Crystal; System; Method; Calculated direct band gap [eV]; experiment
B3 BeSe; ε_[111] = +1.5%, uniaxial; GW (G0W0@PBE); 5.632; unstrained BeSe (zincblende, F-43m): smallest direct gap = 5.5 eV (direct gap at zone centre)